YCr4C4 (space group I4/m), (110) surface, ending in Y over C by r2SCAN meta-GGA → work function 2.8 eV
Nb2RhPd (space group No. 123) by r2SCAN meta-GGA → nearest neighbours (Nb–Rh) 2.77 Å, nearest neighbours (Pd–Pd) 2.82 Å
ordered Rb0.5Na0.5FeI4 (space group No. 147) by HSE06 hybrid DFT → sizes of the largest moments within atomic spheres (Fe) 3.88 μB, sizes of the largest moments within atomic spheres (I) 0.13 μB
Mg3La (space group P63/mmc) by GGA-PBEsol → resistivity at 300 K 115 μΩ cm
ScPtAuIn (space group No. 216) by r2SCAN meta-GGA → colour CIELAB (L*) 76, colour CIELAB (a*) 12, colour CIELAB (b*) 17, colour CIELAB (C*) 20
TaRuAs (space group No. 187) by r2SCAN meta-GGA → states at Fermi level with spin-orbit coupling 0.21 per eV per atom
Sr2MgAu3Al4 (space group No. 115) by r2SCAN meta-GGA → quadrupole coupling size (Mg) 3.59 MHz, highest NQR line (Mg) 1.08 MHz
EuSi2 on InAs(001) by r2SCAN with HSE06 band edges (remark: this method failed a lab check: a barrier's change between two contacts on one III–V crystal; this method failed a lab check: a barrier's change between two nitrides or other such compounds on Si or Ge) → electron barrier -0.442 eV, hole barrier 0.691 eV
calcium selenate (space group No. 31) by r2SCAN meta-GGA → lowest optical phonon at the zone centre (negative if imaginary) 81.81 cm⁻¹, mean lattice thermal conductivity at 300 K 1.717 W/(m K), mean lattice thermal conductivity at 300 K with a single isotope of each element 1.721 W/(m K)
Na4CuAgAs2 (space group C2/m) by r2SCAN meta-GGA → elastic constant (C44) 13.0 GPa, elastic constant (C55) 35.1 GPa, elastic constant (C66) 11.0 GPa, elastic constant (C15) 0.8 GPa, elastic constant (C25) -1.3 GPa, elastic constant (C35) -3.2 GPa
B19 Ti2NiCu (space group No. 25) by r2SCAN meta-GGA → nearest neighbours (Ti–Cu) 2.56 Å, nearest neighbours (Ti–Ni) 2.56 Å
PbHf0.75Sn0.25O3/La0.5Y0.5ScO3 heterostructure (substrate: LaScO3(001)) by a dielectric-dependent hybrid + spin-orbit coupling (remark: this method failed a lab check: barrier for electrons) → electron barrier from the first layer into the second 2.01 eV
HfTaSnC (space group No. 164) by r2SCAN meta-GGA → permittivity at 633 nm (ε1) 0.07, permittivity at 633 nm (ε2) 16
Rb2KPdF6 (space group No. 87) by r2SCAN shifted to the HSE06 gap → refractive index at long wavelengths 1.53, electronic permittivity 2.35, refractive index at 589 nm 1.55, birefringence at long wavelengths 0.014, birefringence at 589 nm 0.007, Abbe number 36
β-Sn (space group I41/amd), +2.4% uniaxial strain along [001] by PET-OMat-S (machine-learned potential) → energy relative to the unstrained cell 3.955 meV/atom, uniaxial stress, positive in tension 1.746 GPa
copper by r2SCAN meta-GGA → mean Bader charge (Cu) 0.00 e
YMgRh2IrZn (space group No. 8) by r2SCAN meta-GGA → formation energy -0.6 eV/atom
Mg6PtGa (space group No. 139) by r2SCAN meta-GGA → states at the Fermi level per eV per atom of its element (Pt 5d) 0.16, states at the Fermi level per eV per atom of its element (Ga 4s) 0.10, states at the Fermi level per eV per atom of its element (Ga 4p) 0.45
Sr2PdCu3Ge4 (space group No. 115) by r2SCAN meta-GGA → field gradient Vzz (Sr) 1.02 ×10²¹ V/m², field gradient's asymmetry (Sr) 0.56, quadrupole coupling size (Sr) 7.49 MHz, highest NQR line (Sr) 1.22 MHz, field gradient Vzz (Pd) 3.17 ×10²¹ V/m², field gradient's asymmetry (Pd) 0.00
In0.9375Ga0.0625As/In0.125Al0.875Sb heterostructure (substrate: In0.875Al0.125As(001)) by HSE06 + spin-orbit coupling → electron barrier from the first layer into the second 1.29 eV, hole barrier from the first layer into the second -0.375 eV, computed first layer's gap 0.322 eV, computed second layer's gap 1.23 eV
RbLiZn3O4 (space group Cm) by r2SCAN meta-GGA → mean Bader charge (Rb) 0.81 e, mean Bader charge (Li) 0.89 e, mean Bader charge (Zn) 1.24 e, mean Bader charge (O) -1.36 e
La5In2As (space group I4/mcm), Sb substituting for As, 1 in 4 by MACE-MPA-0 (machine-learned potential) → substitution energy 0.0 eV
CdGeAs2N4 (space group P21), start: r²SCAN by GW (G0W0 from r2SCAN) → computed band gap 3.3 eV
Mg2Ni7 (space group No. 12), (20-1) surface by GGA-PBEsol → surface energy 2.0 J/m2